Calculated properties

formula, space group, method, electronic DOS at the Fermi energy [per eV per atom]
Sc3NiB7, Cmcm, DFT-r2SCAN, 0.30
Nb9MoO25, C2, r2SCAN+U, 0.16
Sc6Zn2In, Immm, DFT-r2SCAN, 0.74
SrZrBi, P4/nmm, r2SCAN+rVV10, 0.33
Sr2HfPd3Sb4, P-4m2, DFT-r2SCAN, 0.40
Na2TlCdF8, Pmmm, DFT-r2SCAN, 0.55
TaNb2Ir, Ama2, DFT-r2SCAN, 0.44
GdMgPt, P-62m, DFT-r2SCAN, 0.61
La2PdSn3, Pmm2, DFT-r2SCAN, 0.34
Zr6RuPt, I4/mmm, DFT-r2SCAN, 1.01
BaSb2, P21/m, r2SCAN+rVV10, 0.076
Mg3NiPd12, P4/mmm, DFT-r2SCAN, 0.99
ordered TiFeCoIn0.5Ga0.5, P-4m2, DFT-r2SCAN, 0.43
Sr2Zn2Si, C2/m, DFT-r2SCAN, 0.41
ErSi, Cmcm, DFT-r2SCAN, 0.45
PaCuP2, I4/mmm, DFT-r2SCAN, 0.68
Rh3IrZn, C2/m, DFT-r2SCAN, 0.98
Ca3CmTi4O12, Pm, r2SCAN+U, 0.15
ScNi2Al4, Pnma, DFT-r2SCAN, 0.39
Zr2Ti4C3S3, C2/c, DFT-r2SCAN, 0.23
CaPtAuAl2, P4/nmm, DFT-r2SCAN, 0.51
YCoRuGa2, I-4m2, DFT-r2SCAN, 0.38
CuAg5, Cm, DFT-r2SCAN, 0.26
Y2Ga3Al2, Cmcm, DFT-r2SCAN, 0.54